Simulation summary

We ran PBEsol on tetragonal Cu2InGaTe4 in #82 (under an applied pressure of 8 GPa) and found that its lowest zone-center optical phonon frequency (negative if imaginary) is 30.93 cm^-1.
We ran r²SCAN on a learned potential's paths on V migration by the vacancy mechanism in V5Si3 in I4/mcm (path: the easiest) and found that its migration barrier is 0.77 eV.